Computed values

[MACE-MPA-0 (machine-learned potential)] O6 Pb1 Sr1 Ti2 (P4mm): conventional cell volume (Z = 1) = 126.2 Å³
[r2SCAN meta-GGA] Er1 Ga3 Mg1 (Cmcm): cell volume (Z = 4) = 402.4 Å³
[DFT (PBEsol)] Pd3Cu3Sn2 (Pmmm): unit cell volume (8 atoms) = 118.1 Å³
[DFT (PBEsol)] Fe3Rh2 (P4/mmm): unit-cell volume = 126.9 Å³, number of atoms in the cell = 10
[AM05] Nb2 Ni1 (Fmmm): unit-cell volume (12 atoms) = 182.2 Å³, volume per atom = 15.19 Å³
[r²SCAN+rVV10] Ba2 F6 Hf2 K2 Mg1 O5 (P4/nmm): unit cell volume = 521.6 Å³, number of atoms in the cell = 36
[MACE-MPA-0 (machine-learned potential)] Ge1 O3 Sn1 (Amm2): unit cell volume = 139.1 Å³, number of formula units Z = 2
[r2SCAN meta-GGA] Nb (Cccm): unit cell volume (12 atoms) = 221.7 Å³
[MACE-MPA-0 (machine-learned potential)] Ni1 Pd1 (Pm-3m): unit cell volume = 26.71 Å³, number of atoms in the cell = 2, volume per atom = 13.36 Å³
[r2SCAN meta-GGA] F6 Ni1 Pt1 (R-3): volume of the unit cell (hexagonal axes) = 285.3 Å³, number of atoms in the cell = 24
[MACE-MPA-0 (machine-learned potential)] Al3 Fe1 Ru4 (P4/mmm): unit cell volume (Z = 1) = 108.0 Å³
[EAM (force field)] Ag2 Mg6 Pt1 (P-3m1): unit-cell volume (Z = 1) = 180.8 Å³
[r2SCAN meta-GGA] K3 Sb1 Te4 (I-43m): cell volume = 628.6 Å³, number of formula units Z = 2
[r²SCAN+rVV10] Cl4 K1 Nd1 (P4/nbm): conventional cell volume (Z = 2) = 323.5 Å³, volume per atom = 26.96 Å³
[r2SCAN meta-GGA] As1 Ca1 N1 Zr1 (P4/nmm): unit-cell volume (Z = 2) = 169.6 Å³
[SCAN] L12 LaPd3: unit cell volume = 73.96 Å³, number of atoms in the cell = 4, volume per atom = 18.49 Å³
[TM] Mn2FeSn (F-43m): cell volume V = 221.8 Å³, number of atoms in the cell = 16, volume per atom = 13.87 Å³
[HSE06 hybrid DFT] Au3 Nb1 S1 Se2 Te1 (Cm): volume of the conventional unit cell = 453.7 Å³, number of formula units Z = 2
[r2SCAN meta-GGA] Cr2 H6 Li1 (P4_2/mnm): conventional cell volume (Z = 2) = 147.8 Å³
[r2SCAN meta-GGA] Al1 Ca1 Si1 (P-6m2): cell volume V (9 atoms) = 200.4 Å³, volume per atom = 22.27 Å³
[DFT (PBEsol)] Al1 O6 Y3 (R3): volume of the unit cell (hexagonal axes, 30 atoms) = 373.9 Å³
[r²SCAN-L] Sb1 Ta1 (P2_13): volume of the unit cell = 160.1 Å³, number of formula units Z = 4, volume per atom = 20.01 Å³
[r2SCAN meta-GGA] B1 YS: unit cell volume (Z = 4) = 168.5 Å³, volume per atom = 21.07 Å³
[r²SCAN+rVV10] La1 Li1 Sb1 (P4/nmm): volume of the conventional unit cell (Z = 2) = 155.9 Å³
[DFT (PBE)] CoPt2NiSi4 (Pm): conventional cell volume = 109.2 Å³, number of formula units Z = 1, volume per atom = 13.66 Å³
[r2SCAN meta-GGA] layered perovskite Sr2MoO4 (I4/mmm): unit-cell volume = 197.0 Å³, number of formula units Z = 2, volume per atom = 14.07 Å³
[DFT (PBEsol)] cubic inverse perovskite Ca3SiO: volume of the conventional unit cell = 101.5 Å³, number of atoms in the cell = 5
[DFT (PBE)] Ga2NSb (R3m): cell volume V (hexagonal axes, Z = 3) = 238.0 Å³
[DFT (PBE)] Cr1 Hf2 N3 (P-3m1) (remark: not the ground state): cell volume V = 64.08 Å³, number of formula units Z = 1, volume per atom = 10.68 Å³
[PET-OMat-S (machine-learned potential)] B4 Ta3 (Immm): unit-cell volume (Z = 2) = 145.9 Å³, volume per atom = 10.42 Å³
[r2SCAN meta-GGA] Ir1 Ru5 (R32): cell volume V (hexagonal axes, Z = 3) = 244.9 Å³
[HSE06 hybrid DFT] stannite Cu2MgSnSe4: unit-cell volume = 388.6 Å³, number of atoms in the cell = 16